crystal	space group	case	experiment	method	calculated band gap [eV]
Zn2SSe	P3m1	-1.2% biaxial strain in the (0001) plane	-	DFT (PBEsol)	1.44
tetragonal Cs2CrSnCl6	I4/mmm, no. 139	-	-	hybrid DFT (HSE06)	1.00
villiaumite (sodium fluoride)	-	-	band gap = 11.6 eV (NaCl structure)	hybrid DFT (HSE06)	8.64
tetragonal NaTlO	I4/m, no. 87	-	-	DD-r2SCANH with spin-orbit coupling	1.98